Computed values

Crystal  Space group  Theory  Remark  Result
RbKCuP  P21/m  PBEsol  -  volume of the unit cell (Z = 2) 214.4 Å³
Bi12SiO20 (bismuth silicon oxide)  I23  PBE  -  cell volume 1086 Å³; number of atoms in the cell 66; volume per atom 16.46 Å³
NaMgBi  P4/nmm  r2SCAN  -  volume of the unit cell (6 atoms) 173.4 Å³
Cs2TiF6 (cesium hexafluorotitanate(IV))  P-3m1  PET-MAD-S 1.6 (machine-learned potential)  -  volume of the unit cell (9 atoms) 164.2 Å³
CsSr4  R-3m  PBEsol  -  unit cell volume (hexagonal axes) 863.2 Å³; number of formula units Z 3; volume per atom 57.55 Å³
Ge2Sn5C5  Cm  PET-OMAD-S (machine-learned potential)  doubtful: it relaxed to a cell whose proportions differ from the given one's by over 8%  conventional cell volume (24 atoms) 421.8 Å³
Sc2ZrCu3  Cmmm  r2SCAN  -  unit-cell volume (Z = 2) 205.1 Å³
Bi2Ni5O12  C2/m  r2SCAN+rVV10  -  unit cell volume (Z = 2) 434.7 Å³
Ru2NiSn3  Cmmm  HSE06  -  unit cell volume 221.7 Å³; number of atoms in the cell 12
AgNbSe2  P63/mmc  r2SCAN+D4  -  conventional cell volume (8 atoms) 172.2 Å³; volume per atom 21.52 Å³
Cr2Au  I4/mmm  r2SCAN  doubtful  cell volume V 81.30 Å³; number of atoms in the cell 6
Fe2CoAl2Ga2  Fmmm  PET-OMAD-S (machine-learned potential)  -  unit cell volume (28 atoms) 356.3 Å³; volume per atom 12.72 Å³
wurtzite indium mononitride  -  r2SCAN+rVV10  -  volume of the unit cell 61.84 Å³; number of atoms in the cell 4; volume per atom 15.46 Å³
Ta3Nb4W  Pmmm  PET-OMat-S (machine-learned potential)  -  unit cell volume (Z = 1) 143.8 Å³
SrFe3O4  Pm-3n  r2SCAN+U  -  unit cell volume (16 atoms) 198.7 Å³; volume per atom 12.42 Å³
Ba3Ca2As3  P63/mcm  r2SCAN+rVV10  -  unit cell volume (Z = 2) 514.2 Å³; volume per atom 32.14 Å³
YAlCO  P63mc  HSE06  -  conventional cell volume 106.3 Å³; number of formula units Z 2
FeCo2Pt5  Imma  EAM (force field)  -  conventional cell volume (32 atoms) 429.0 Å³
anatase-type SnO2  I41/amd  r2SCAN  -  unit-cell volume (Z = 4) 163.2 Å³
Al2Ga2P2NSb  Pmm2  HSE06  -  unit cell volume (8 atoms) 152.9 Å³; volume per atom 19.11 Å³
Cr3C2 (trichromium dicarbide)  P4/mbm  r2SCAN  -  volume of the conventional unit cell 84.00 Å³; number of atoms in the cell 10
CuSn2O3  Pm  r2SCAN+rVV10  -  volume of the unit cell 963.4 Å³; number of formula units Z 12
Ba2N3  P-1  r2SCAN+rVV10  -  cell volume V (Z = 2) 224.7 Å³
Ga27As26N  P1  r2SCAN  -  unit cell volume 1199 Å³; number of formula units Z 1; volume per atom 22.20 Å³